According to r2SCAN meta-GGA, triclinic BaAu<sub>6</sub>Ga<sub>2</sub>Ge<sub>2</sub> (P-1, No. 2) has a DOS at E<sub>F</sub> of 0.33 per eV per atom.
According to r2SCAN meta-GGA, orthorhombic LaTc<sub>4</sub>Ge<sub>2</sub> (Cmmm, No. 65) has a DOS at E<sub>F</sub> of 0.52 per eV per atom.
According to r2SCAN meta-GGA, trigonal ZrTi<sub>3</sub>In<sub>2</sub>N<sub>2</sub> (P3m1, No. 156) has a DOS at E<sub>F</sub> of 0.45 per eV per atom.
At the r2SCAN+rVV10 level, orthorhombic Sr<sub>2</sub>Bi<sub>4</sub>Sb (Fmmm, No. 69) shows a DOS at E<sub>F</sub> of 0.52 per eV per atom.
At the r2SCAN meta-GGA level, trigonal LaYRh<sub>2</sub>Ga<sub>2</sub> (P-3m1, No. 164) shows a DOS at E<sub>F</sub> of 0.57 per eV per atom.
According to r2SCAN meta-GGA, trigonal Ti<sub>10</sub>Ge<sub>7</sub> (P-31m, No. 162) has a DOS at E<sub>F</sub> of 0.52 per eV per atom.
According to r2SCAN meta-GGA, tetragonal FeCo<sub>3</sub>Ir<sub>4</sub> (I4/mmm, No. 139) has a DOS at E<sub>F</sub> of 0.95 per eV per atom.
At the r2SCAN meta-GGA level, ScHfPdPt (F-43m) shows a DOS at E<sub>F</sub> of 0.76 per eV per atom.
According to r2SCAN meta-GGA, hexagonal Hf<sub>3</sub>CuAu<sub>2</sub>Zn<sub>3</sub> (P-62m, No. 189) has a DOS at E<sub>F</sub> of 0.26 per eV per atom.
According to r2SCAN meta-GGA, TaMnFe2C (P4/mmm) has a DOS at E<sub>F</sub> of 0.40 per eV per atom.
According to r2SCAN meta-GGA, Y8SiSe3S4 (R-3m) has a DOS at E<sub>F</sub> of 0.38 per eV per atom.
According to r2SCAN meta-GGA, tetragonal CrCoRu<sub>2</sub> (P4/mmm, No. 123) has a DOS at E<sub>F</sub> of 0.90 per eV per atom.
According to r2SCAN meta-GGA, orthorhombic ordered Ta<sub>0.75</sub>Nb<sub>0.25</sub>C (Cmmm, No. 65) has a DOS at E<sub>F</sub> of 0.31 per eV per atom.
At the r2SCAN meta-GGA level, monoclinic Ti<sub>2</sub>Nb<sub>8</sub>Rh (C2/m, No. 12) shows a DOS at E<sub>F</sub> of 1.30 per eV per atom.
At the r2SCAN meta-GGA level, Sr3Ge5 (Cmcm) shows a DOS at E<sub>F</sub> of 0.41 per eV per atom.
At the r2SCAN meta-GGA level, Yb2Pd3Ga9 (C2/c) shows a DOS at E<sub>F</sub> of 0.19 per eV per atom.
At the r2SCAN meta-GGA level, orthorhombic Ru<sub>5</sub>ZnAl<sub>6</sub> (Immm, No. 71) shows a DOS at E<sub>F</sub> of 0.22 per eV per atom.
At the r2SCAN meta-GGA level, Y2CoSi3 (Fmmm) shows a DOS at E<sub>F</sub> of 0.35 per eV per atom.
At the r2SCAN meta-GGA level, monoclinic CuFeS<sub>4</sub> (P2/m, No. 10) shows a DOS at E<sub>F</sub> of 0.38 per eV per atom.
According to r2SCAN meta-GGA, monoclinic Ba<sub>4</sub>Ge<sub>2</sub>O (P2<sub>1</sub>/m, No. 11) has a DOS at E<sub>F</sub> of 0.17 per eV per atom.
According to r2SCAN meta-GGA, V2Pd6Au (C2/m) has a DOS at E<sub>F</sub> of 0.68 per eV per atom.
At the r2SCAN+rVV10 level, monoclinic ordered PdTe<sub>0.5</sub>Se<sub>1.5</sub> (C2/m, No. 12) shows a DOS at E<sub>F</sub> of 0.40 per eV per atom.
According to r2SCAN meta-GGA, La2Cu5Au5 (Pmmm) has a DOS at E<sub>F</sub> of 0.48 per eV per atom.
At the r2SCAN meta-GGA level, orthorhombic Mg<sub>3</sub>Pd<sub>4</sub>In<sub>4</sub> (Immm, No. 71) shows a DOS at E<sub>F</sub> of 0.36 per eV per atom.
At the r2SCAN meta-GGA level, tetragonal SrMg<sub>2</sub>Ag<sub>2</sub> (I4/mmm, No. 139) shows a DOS at E<sub>F</sub> of 0.55 per eV per atom.
According to r2SCAN meta-GGA, ZrCoAl (Pnma) has a DOS at E<sub>F</sub> of 0.65 per eV per atom.
At the r2SCAN meta-GGA level, orthorhombic BaMg<sub>4</sub>Ga (Pmma, No. 51) shows a DOS at E<sub>F</sub> of 0.37 per eV per atom.
At the r2SCAN meta-GGA level, tetragonal TiV<sub>4</sub>W<sub>3</sub> (P4/mmm, No. 123) shows a DOS at E<sub>F</sub> of 1.00 per eV per atom.
At the r2SCAN meta-GGA level, YZr2Zn (P4mm) shows a DOS at E<sub>F</sub> of 0.84 per eV per atom.
According to r2SCAN meta-GGA, monoclinic Ba<sub>3</sub>Ir<sub>2</sub>Si<sub>4</sub> (C2/m, No. 12) has a DOS at E<sub>F</sub> of 0.71 per eV per atom.
At the r2SCAN meta-GGA level, hexagonal ThPtIn (P-62m, No. 189) shows a DOS at E<sub>F</sub> of 0.41 per eV per atom.
According to r2SCAN meta-GGA, orthorhombic Mn<sub>5</sub>Ru<sub>6</sub>Ge (Cmmm, No. 65) has a DOS at E<sub>F</sub> of 0.47 per eV per atom.